Computed values

Task: estimate the HSE06 + SOC result for holes in SbTeSe (No. 12).
Answer: peak thermoelectric power factor per relaxation time at 300 K 29 ×10¹⁰ W/(m K² s), peak thermoelectric power factor per relaxation time at 600 K 64 ×10¹⁰ W/(m K² s) and peak thermoelectric power factor per relaxation time at 900 K 85 ×10¹⁰ W/(m K² s)

Task: estimate the DFT-r2SCAN result for Ca2Pd2Si (calcium palladium silicide) (No. 43).
Answer: D(EF) 0.25 per eV per atom

Q: What does r2SCAN+rVV10 with HSE06 band edges give for the fcc Cu(111)/rhombohedral RbTmO2(0001) contact (remark: this method failed a lab check: a barrier's change between two metals on one substrate; 4f levels left out)?
A: The electron barrier height is 4.34 eV and the hole barrier height is 0.774 eV.

Task: estimate the DFT-r2SCAN result for a (100)-oriented surface of Cs4Au4InBi intermetallic (No. 82).
Answer: surface energy γ 0.18 J m-2

Task: estimate the DFT-HSE06 result for Cd substituting for In (next to 11 Au and 1 In) in Au8In3 (C2/m) (1 in 9).
Answer: density of states N(E) averaged over approximately EF ± 0.4 eV 0.235 states/eV per atom

Task: estimate the r2SCAN+rVV10 result for ZnTi5N6 (zinc titanium nitride) (No. 12).
Answer: calculated band gap 0.00 eV

Task: estimate the mBEEF result for FePd5Sb (iron palladium antimonide) (No. 123).
Answer: net spin moment 0.00 μ_B/atom

Q: What does DFT-r2SCAN give for Ta2TiWCo8 intermetallic (No. 115) (at 6 gigapascals)?
A: The (V − V0)/V0 is -2.527 %.

Task: estimate the DFT-r2SCAN result for LaCuO3 (lanthanum copper oxide) (No. 14).
Answer: EFG Vzz (La) -18.2 ×10²¹ V/m², electric field gradient asymmetry η at the lanthanum nucleus 0.44, modulus of the lanthanum nuclear quadrupole coupling e²Qq/h 90.8 MHz, La NQR frequency ν_NQR (highest line) 19.1 MHz, EFG Vzz (Cu) -14.9 ×10²¹ V/m² and electric field gradient asymmetry η at the copper nucleus 0.04

Q: What does DFT-r2SCAN give for Rh2IrPt9 intermetallic (No. 123)?
A: The m(Rh) is 0.38 Bohr magnetons and the m(Ir) is -0.07 Bohr magnetons.

Task: estimate the r2SCAN+rVV10 result for Ca2Y4Sb3N2 (No. 139).
Answer: EFG Vzz (N) 1.25 ×10²¹ V/m², electric field gradient asymmetry η at the nitrogen nucleus 0.00, modulus of the nitrogen nuclear quadrupole coupling e²Qq/h 0.620 MHz and N NQR frequency ν_NQR (highest line) 0.465 MHz

Task: estimate the DFT-HSE06 result for hexagonal cobalt(II) oxide.
Answer: maximum absolute site-projected moment within Co spheres 2.48 Bohr magnetons
Experiment gives CoO (NaCl type) an ordered moment of 3.8 μB (for Co, low temperature, type 2 structure, moment 11.5 deg from [001], neutron diffraction).